Simulation summary

Crystal	Symmetry	Method	Remark	Result
SrPbW2O8	I-4, tetragonal	r²SCAN	-	unit-cell volume (24 atoms) 358.4 Å³
HfZrSe4	C2/m	r2SCAN+rVV10	-	unit-cell volume 313.2 Å³; number of formula units Z 2; volume per atom 26.10 Å³
SrMgS2O8	R-3, rhombohedral	r2SCAN+D3(BJ)	-	unit-cell volume (hexagonal axes) 415.4 Å³; number of formula units Z 3
YSc4N5	I4/m, tetragonal	PET-MAD-S 1.6 (machine-learned potential)	-	unit-cell volume (20 atoms) 239.7 Å³
Ga5Al2P4Sb3	R3m	MACE-MPA-0 (machine-learned potential)	-	unit-cell volume (hexagonal axes) 1032 Å³; number of formula units Z 3
Mo2WRu4Co	C2/m, monoclinic	PBEsol	-	unit-cell volume 219.3 Å³; number of formula units Z 2
TaTe7S16	R-3m, rhombohedral	HSE06+D3	-	unit-cell volume (hexagonal axes, 72 atoms) 1667 Å³; volume per atom 23.15 Å³
Hf4Ta2GaC5	P6_3/mmc, hexagonal	r²SCAN	-	unit-cell volume (24 atoms) 314.2 Å³; volume per atom 13.09 Å³
SrAg2Al	R-3m, rhombohedral	r2SCAN+SOC	-	unit-cell volume (hexagonal axes, Z = 3) 296.1 Å³; volume per atom 24.67 Å³
Rb3U2PuO9	P-3m1, trigonal	r²SCAN	-	unit-cell volume (15 atoms) 243.9 Å³; volume per atom 16.26 Å³
Co3IrPt4Si4	I-42m, tetragonal	SevenNet-l3i5 (machine-learned potential)	-	unit-cell volume 321.3 Å³; number of formula units Z 2
GeCdSn2SbAs3	Cm, monoclinic	PBEsol	-	unit-cell volume 462.1 Å³; number of atoms in the cell 16
Sc2Fe3Pt	P63/mmc	r²SCAN	-	unit-cell volume (Z = 2) 185.3 Å³; volume per atom 15.44 Å³
Mg2ZrZn6	P6/mmm, hexagonal	SevenNet-l3i5 (machine-learned potential)	-	unit-cell volume 154.2 Å³; number of formula units Z 1
high-temperature tetragonal NbPO5	-	SevenNet-0+D3(BJ) (machine-learned potential)	-	unit-cell volume 172.9 Å³; number of formula units Z 2
BaCaPrBiO6	P-1	r2SCAN+rVV10	-	unit-cell volume 314.6 Å³; number of atoms in the cell 20
Au3CuBi2In2Sn	P3m1, trigonal	PBE+D3(BJ)	-	unit-cell volume (9 atoms) 217.3 Å³; volume per atom 24.15 Å³
CsLiSnBr2Cl4	C2, monoclinic	r2SCAN+D3(BJ)	-	unit-cell volume 592.3 Å³; number of formula units Z 2; volume per atom 32.91 Å³
CaMg2NSb	P4/mmm	PET-OMAD-S (machine-learned potential)	-	unit-cell volume (Z = 1) 91.30 Å³
TlCuSe2	I-42d, tetragonal	r²SCAN	-	unit-cell volume (Z = 4) 411.0 Å³; volume per atom 25.69 Å³
Y3In3Se5S	Cm, monoclinic	r²SCAN	-	unit-cell volume 683.7 Å³; number of formula units Z 2
MgIn2	Cm, monoclinic	r²SCAN	-	unit-cell volume (12 atoms) 292.1 Å³
Ba2PbBi2	Ibam, orthorhombic	PBEsol	-	unit-cell volume (Z = 4) 834.9 Å³; volume per atom 41.75 Å³
Sn2CSe6	C222	r²SCAN	-	unit-cell volume (18 atoms) 608.7 Å³
Ca2LaRuO6	Pc, monoclinic	r2SCAN+rVV10	-	unit-cell volume 262.0 Å³; number of formula units Z 2
GaAl5As6	P3m1, trigonal	SevenNet-l3i5 (machine-learned potential)	-	unit-cell volume (Z = 1) 283.3 Å³
FeCu3Sb4Te4	Pm, monoclinic	PET-OMat-S (machine-learned potential)	not the ground state	unit-cell volume 351.3 Å³; number of formula units Z 1
Sr3LaRh8	R3m, rhombohedral	r²SCAN	-	unit-cell volume (hexagonal axes) 680.0 Å³; number of atoms in the cell 36; volume per atom 18.89 Å³
ScRuSn	I4/mmm	r²SCAN	-	unit-cell volume (12 atoms) 244.6 Å³; volume per atom 20.38 Å³
Ti5Ta4W2	P-1, triclinic	r²SCAN	-	unit-cell volume 189.1 Å³; number of atoms in the cell 11; volume per atom 17.19 Å³
Mn2NH	I-42d, tetragonal	r²SCAN	-	unit-cell volume 169.9 Å³; number of atoms in the cell 16; volume per atom 10.62 Å³
Sn3GeO8	Pmm2, orthorhombic	PBEsol	-	unit-cell volume (24 atoms) 276.7 Å³